First-principles data

double perovskite Ba2LuSbO6 by r2SCANh -> electronic permittivity 3.86, lowest optical vibration at Γ 74 cm⁻¹, highest vibration at Γ, with the longitudinal shift 775 cm⁻¹
YTiF6 (space group Immm, orthorhombic) by r2SCAN+U and HSE06 (remark: has imaginary modes) -> electronic permittivity 1.98, ionic permittivity 4.04, refractive index 1.41, birefringence 0.002, reflectance below the gap 0.029, electronic polarisability 8.41 Å³ per formula unit
layered perovskite NaYTiO4 (space group Pbcm, orthorhombic) by r2SCAN (remark: has imaginary modes) -> electronic permittivity 4.02, refractive index 2.01, birefringence 0.116, reflectance below the gap 0.112, electronic polarisability 10.4 Å³ per formula unit, highest polar longitudinal frequency 916 cm-1
NaGaGe2O6 clinopyroxene by r2SCAN -> electronic permittivity 3.29, ionic permittivity 5.76, refractive index 1.81, birefringence 0.019, reflectance below the gap 0.084, electronic polarisability 11.8 Å³ per formula unit
Ga4V2O9 (space group P-3c1, trigonal) by r2SCAN+U and HSE06 -> electronic permittivity 4.30, ionic permittivity 18.4, refractive index 2.07, birefringence 0.071, reflectance below the gap 0.122, electronic polarisability 18.5 Å³ per formula unit
SmMoO4Cl (space group C2/m) by HSE06 -> electronic permittivity 3.30, refractive index 1.82, birefringence 0.109, reflectance below the gap 0.084, electronic polarisability 13.1 Å³ per formula unit
MgGa2TeO6 (space group C2/c, monoclinic) by HSE06 -> electronic permittivity 3.88, refractive index 1.97, birefringence 0.118, reflectance below the gap 0.107, electronic polarisability 14.0 Å³ per formula unit
kesterite Ag2ZnSiSe4 by r2SCAN -> electronic permittivity 7.06, ionic permittivity 2.75, refractive index 2.66, birefringence 0.059, reflectance below the gap 0.205, electronic polarisability 30.8 Å³ per formula unit